With r²SCAN, we obtain for Nb7Mo (P4/mmm) (+1.5% biaxial strain in the (110) plane) a strain normal to the (110) plane of -2.190 %.

With r²SCAN, we obtain for Ba2IrO4 (I4/mmm, No. 139) (+1% biaxial strain in the (110) plane) a strain normal to the (110) plane of -0.733 %.

With HSE, we obtain for K4Cd4As2BiSb (I4mm, No. 107) (-1.2% biaxial strain in the (110) plane) a strain normal to the (110) plane of 0.527 %.